Computed values

## Ca2PF (space group Pmmn)
PBEsol results
unit cell volume (Z = 2): 166.3 Å³

## 1T-HfSe2 (space group P-3m1)
LDA results
unit cell volume: 69.79 Å³
number of formula units Z: 1

## LaCu4Pd (space group F-43m)
PET-MAD-S 1.6 (machine-learned potential) results
unit cell volume (Z = 4): 366.2 Å³
volume per atom: 15.26 Å³

## Cu2FeF5 (space group C2/c)
PBE+U results
unit cell volume: 405.4 Å³
number of formula units Z: 4
volume per atom: 12.67 Å³

## TiVSi2 (space group Cmmm)
PET-OMat-S (machine-learned potential) results
unit cell volume (8 atoms): 110.8 Å³

## Cu4Ag2PdIn3Sn2 (space group Pm)
r²SCAN results
unit cell volume: 466.2 Å³
number of atoms in the cell: 24
volume per atom: 19.43 Å³

## Cu6InP3 (space group Imm2)
r²SCAN+rVV10 results
unit cell volume (Z = 2): 288.0 Å³
volume per atom: 14.40 Å³

## copper peroxide (space group P4_2/mnm)
r²SCAN+D3(BJ) results
unit cell volume (6 atoms): 55.54 Å³
volume per atom: 9.257 Å³